DFT results

SrTmSi4N7 (space group P6_3mc) was studied in DFT (r2SCAN) (remark: 4f levels left out), where its E_above_hull equals 0.0 meV per atom and its density equals 5.13 g cm⁻³.